Computed values

Task: estimate the r²SCAN result for rhombohedral B3HScTa (space group #166).
Answer: volume of the conventional unit cell (hexagonal axes) 329.8 Å³ and number of formula units Z 6

Task: estimate the PBEsol result for cubic NiV3 (space group #223).
Answer: cell volume V (Z = 2) 98.00 Å³

Task: estimate the r2SCAN+D3(BJ) result for hexagonal Ga2SeTe (space group #186).
Answer: unit cell volume 219.6 Å³ and number of formula units Z 2

Q: What does r²SCAN give for orthorhombic Ca5N5V (space group #57)?
A: The unit cell volume (Z = 4) is 671.4 Å³.

Task: estimate the r²SCAN result for SrTiIr (space group P4/nmm).
Answer: cell volume (6 atoms) 154.7 Å³

Task: estimate the PBEsol result for monoclinic chromous sulfide.
Answer: volume of the unit cell 103.5 Å³, number of atoms in the cell 8 and volume per atom 12.94 Å³

Q: What does PBEsol give for rock-salt silver monoiodide?
A: The conventional cell volume (Z = 4) is 214.2 Å³ and the volume per atom is 26.78 Å³.

Task: estimate the r²SCAN result for monoclinic Al6GaInSb8 (space group #8).
Answer: unit cell volume 964.1 Å³ and number of formula units Z 2

Task: estimate the r2SCANh result for CoSn-type PbRh.
Answer: unit cell volume (6 atoms) 124.3 Å³

Q: What does r²SCAN give for monoclinic Ag3F8Pu (space group #12)?
A: The volume of the unit cell is 347.0 Å³ and the number of atoms in the cell is 24.

Task: estimate the rVV10 result for InAlSe3 (space group R3m).
Answer: cell volume V (hexagonal axes) 397.9 Å³ and number of atoms in the cell 15

Task: estimate the r²SCAN result for hexagonal Ir3LaPd2 (space group #191).
Answer: cell volume (6 atoms) 107.0 Å³ and volume per atom 17.84 Å³